HSE06 hybrid DFT gives Pb3ZnS4 [P4/mmm] (on the lattice of Pb3SnS4) a computed electronic band gap of 1.03 eV.
HSE06 hybrid DFT gives CsAlCr2O8 [C2/m] a computed electronic band gap of 3.72 eV.
HSE06 hybrid DFT gives BaAgAuS2 [Cmme] a computed electronic band gap of 1.56 eV.
HSE06 hybrid DFT predicts that SrCa2WN4 [Pmn21] has a computed electronic band gap of 3.74 eV.
GGA-PBEsol predicts that the V10Mn(100) surface [C2/m] (13.7 Å film) has a computed electronic band gap of 0.00 eV.
r2SCAN meta-GGA gives NbNi2Pt2 [C2/c] a computed electronic band gap of 0.00 eV.
r2SCAN meta-GGA predicts that Al5AsSb4 [R3m] has a computed electronic band gap of 0.83 eV.
HISS gives Cu2HgIn2Se3S2 [Cm] a computed electronic band gap of 1.20 eV.